DFT results

[r²SCAN] SnNiAu in P4/nmm: unit-cell volume (6 atoms) = 103.7 Å³
[DFT-LDA] InSc₂N₃ in Immm: unit-cell volume = 135.4 Å³, number of formula units Z = 2, volume per atom = 11.28 Å³
[DFT-LDA] Hg₄MgSeTe₄ in Imm2: unit-cell volume (20 atoms) = 628.7 Å³, volume per atom = 31.44 Å³
[GGA-PBEsol] Hg₂Ag₂P₂Se₇S in P1: unit-cell volume = 332.6 Å³, number of atoms in the cell = 14
[DFT-LDA] CuAu-ordered InGaSb2 in P-4m2: unit-cell volume (4 atoms) = 124.2 Å³
[r²SCAN] WNbCa₂O₆ in P2₁/c: unit-cell volume (20 atoms) = 241.8 Å³, volume per atom = 12.09 Å³
[r²SCAN] CdSnSe₂ in P4/mmm: unit-cell volume = 99.74 Å³, number of formula units Z = 1, volume per atom = 24.93 Å³
[r²SCAN+U] Y2ZnMnO6 in P21/c: unit-cell volume = 220.0 Å³, number of formula units Z = 2, volume per atom = 11.00 Å³
[revTPSS] α-SrUO₄: unit-cell volume (hexagonal axes) = 248.1 Å³, number of formula units Z = 3
[PBE+D3(BJ)] rock-salt magnesium monoxide: unit-cell volume = 74.84 Å³, number of formula units Z = 4, volume per atom = 9.354 Å³
[r²SCAN+rVV10] Cs2NaSmCl6 in Fm-3m: unit-cell volume (40 atoms) = 1239 Å³, volume per atom = 30.97 Å³
[MACE-MPA-0 (machine-learned potential)] AuCuBaP₄ in Fdd2: unit-cell volume = 1261 Å³, number of atoms in the cell = 56
[r²SCAN+rVV10] ThFr₂I₆ in Fm3̄m: unit-cell volume = 1725 Å³, number of atoms in the cell = 36, volume per atom = 47.92 Å³
[GGA-PBEsol] InTlAs₂ in P4/mmm: unit-cell volume (Z = 1) = 96.08 Å³
[MACE-MPA-0 (machine-learned potential)] zircon-type ScAsO4 in I41/amd: unit-cell volume = 290.7 Å³, number of formula units Z = 4
[r²SCAN+rVV10] PtZnTe₂Br₂ in P3m1: unit-cell volume = 163.0 Å³, number of atoms in the cell = 6